First-principles data

Crystal & Space group & Functional & Theoretical density [g/cm3] & Cohesive energy [eV per atom] & Fermi-level density of states [per eV per atom] \\
\hline
orthorhombic Ba$_3$Al$_4$Ge$_4$ & Immm & r²SCAN & 4.76 & 3.71 & 0.378 \\